Simulation summary

formula & symmetry & theory & d(log moment)/d(log volume) & K [GPa] \\
\hline
KCu2(SO4)2(OH)2 & #12 & r2SCAN meta-GGA & -0.03 & 36.5 \\
Ti-Ta-Fe compound TiTa2Fe3 & #123 & r2SCAN meta-GGA & 3.36 & 178 \\
molybdenum rhodium silicide MoRhSi & #62 & r2SCAN meta-GGA & 4.30 & 248 \\
niobium iron silicide Nb4FeSi3 & #140 & r2SCAN meta-GGA & 0.95 & 195 \\
magnesium manganese nitride Mg3MnN4 & #31 & r2SCAN meta-GGA & 0.82 & 133 \\
W-Mo-Cr compound WMoCr & #156 & r2SCAN meta-GGA & 12.3 & 266 \\
Cr-Mn-Pt compound Cr3MnPt12 & #123 & r2SCAN meta-GGA & 0.62 & 234 \\
Co-Cr-Al compound Co2CrAl & #225 & r2SCAN meta-GGA & 0.43 & 215 \\
Sc-Ti-Cu compound ScTiCu4 & #123 & r2SCAN meta-GGA & 1.08 & 131 \\
Y-Zn-Ga compound Y3ZnGa & #63 & r2SCAN meta-GGA & -0.37 & 59.8 \\
yttrium iron phosphide YFe5P3 & #62 & r2SCAN meta-GGA & 1.18 & 125 \\
W-Co-Pt compound WCoPt6 & #12 & r2SCAN meta-GGA & 0.47 & 266 \\
Mn-Ag-Zn compound MnAg2Zn4 & #65 & r2SCAN meta-GGA & 0.75 & 91.8 \\
V-Co-Pd compound VCoPd6 & #123 & r2SCAN meta-GGA & 1.06 & 183 \\
AgNi(O2)2 & #2 & r²SCAN+U & 0.22 & 126 \\
calcium iron nickel phosphide Ca2FeNi3P4 & #115 & r2SCAN meta-GGA & 1.12 & 115 \\